At the r2SCAN+rVV10 level, As2Se2Cl (No. 2) shows an effective electron mass at 19° to the a direction of 0.55 m_e, an electron effective mass at 17° from [1−10] of 0.82 m_e and a me* at 4° from the ab-plane normal of 1.6 m_e.

According to r²SCAN, Li5BrO6 (No. 12) has an electron effective mass at 2° from [101] of 0.66 m_e, a me*[010] of 0.96 m_e and an electron effective mass at 2° from [10−1] of 1.6 m_e.

According to r2SCAN+rVV10, K3SnSe3 (P21/c) has a me* at 9° from the (100) plane normal of 0.91 m_e, a me*[010] of 1.1 m_e and an effective electron mass at 9° to the c direction of 3.7 m_e.

At the r²SCAN level, NaYCr2O8 (I-4m2) shows an effective mass of electrons in the (001) plane of 1.3 m_e and a conduction-band effective mass along c of 1.2 m_e.

According to r2SCAN+rVV10, Hf2SeS3 (P-3m1) has an effective mass of electrons in the (001) plane of 0.46 m_e and a conduction-band effective mass along c of 1.5 m_e.

According to r2SCAN+rVV10, C4H9Br2NO2 (No. 19) has an electron effective mass along a of 3.8 m_e and a me*[010] of 6.8 m_e.

According to r2SCAN+rVV10, CaSnSiS4 (No. 11) has a me*[010] of 0.49 m_e, a me* at 20° from the ab-plane normal of 1.0 m_e and an effective electron mass at 20° to the a direction of 3.5 m_e.

According to r2SCAN+rVV10, Tl2Ce2NpS6 (No. 12) has a me*[010] of 9.5 m_e, an effective electron mass at 2° to the a direction of 12 m_e and a me* at 2° from the ab-plane normal of 26 m_e.

According to r²SCAN, silver hexacyanoferrate(III) (No. 162) has an effective mass of electrons in the (001) plane of 4.7 m_e and a conduction-band effective mass along c of 1.6 m_e.

At the r2SCAN+rVV10 level, Cs3SrCd2Br9 (No. 164) shows an effective mass of electrons in the (001) plane of 0.27 m_e and a conduction-band effective mass along c of 0.39 m_e.

At the r2SCAN+U level, Cs2NiPuO6 (C2/m) shows an effective electron mass at 13° to the c direction of 6.8 m_e and a me* at 13° from the (100) plane normal of 36 m_e.

According to r2SCAN+rVV10, Cs2Cu2PdBr6 (No. 12) has a me*[010] of 1.0 m_e and a conduction-band effective mass along c of 3.2 m_e.